Computed values

Within r2SCAN+U, α-sodium cobalt oxide is found to have a minimum over directions of the r2SCAN lattice thermal conductivity (LTC) at room temperature of 16.09 W m-1 K-1, a κ_ph anisotropy (most conductive over least conductive direction) at room temperature in r2SCAN of 3.3, a r2SCAN BTE mode-averaged phonon linewidth normalized by frequency at room temperature of 0.8 %, a r2SCAN-BTE phonon thermal conductivity at room temperature, maximised over all directions of 52.96 W m-1 K-1, a phonon mean-free-path at a normalised accumulated thermal conductivity of 0.5 at room temperature (Peierls–Boltzmann equation, r²SCAN) of 50.4 nm and an isotopically pure average lattice thermal conductivity at room temperature (r2SCAN, BTE) of 40.70 W m-1 K-1.